First-principles data

Compound & Symmetry & Theory & Result \\
\hline
Gd$_{2}$O$_{2}$Te (gadolinium oxytelluride) & I4/mmm & PBEsol & conventional cell volume 191.4 Å³; number of atoms in the cell 10 \\
CaAgNiF$_{6}$ & P-31c & PBE+U & conventional cell volume (Z = 2) 257.2 Å³ \\
CdZnGe$_{4}$O$_{10}$ & Amm2 & r2SCAN & conventional cell volume 362.0 Å³; number of formula units Z 2 \\
PtVTe$_{4}$ & P2/m & r²SCAN+rVV10 & conventional cell volume (Z = 1) 155.5 Å³ \\